Computed values

crystal & space group & case & functional & remark & result \\
\hline
EuC2O2N2 & R3c & - & r²SCAN & - & formation energy relative to the convex hull 1 meV/atom; cohesive energy 6.00 eV per atom; density 4.69 g/cm³ \\
zircon-type cerium(IV) orthosilicate & - & free holes & HSE06 + spin-orbit coupling & - & Seebeck coefficient α for a doping density of 1e+18/cm³ at 600 K 812 μV/K; Seebeck coefficient α for a doping density of 1e+19/cm³ at 600 K 613 μV/K; Seebeck coefficient α for a doping density of 1e+20/cm³ at 600 K 415 μV/K; Seebeck coefficient α for a doping density of 1e+21/cm³ at 600 K 219 μV/K \\
Na2SmYTe4 & P2/m & - & r2SCAN+rVV10 & - & atomic volume 31.6 A^3/atom \\
TiMo$_2$ & P$\bar{3}$m1, trigonal & spin-orbit: if heavy & r2SCAN with the coupling to phonons & - & γ (r2SCAN, with SOC correction if any) 11.77 mJ/(mol K²) \\
TaRu$_3$Si$_2$ & P4/mmm, tetragonal & - & r²SCAN & - & volume-normalised absorption cross-section of a small spherical particle in water over 400–700 nm 10 μm²/μm³; volume-normalised absorption cross-section of a small spherical particle in water over 700–1350 nm 8.7 μm²/μm³ \\
KLaSe2 & P63/mmc & - & BEEF-vdW & - & calculated direct band gap 2.628 eV \\
BaMg2AgSi & I4mm & - & r²SCAN & metallic, and in good metals electrons carry most of the heat & electron thermal conductivity k$_e$ at 300 K (WF law) 32 W/(m·K); B/G ratio 1.72; compressional wave velocity 4.42 km s⁻¹; v$_t$ 2.53 km s⁻¹; average sound velocity 2.81 km s⁻¹; θ$_D$ 285 K; minimum lattice thermal conductivity 0.61 W/(m·K) \\
Rb$_2$TlNpO$_6$ & I4/mmm, tetragonal & - & r2SCAN shifted to the HSE06 gap & - & refractive index n (λ → ∞) 2.05; ε$_{inf}$ 4.22; refractive index at 589 nm 2.12; static electronic birefringence 0.041; birefringence (λ = 589 nm) 0.061; V$_d$ 19 \\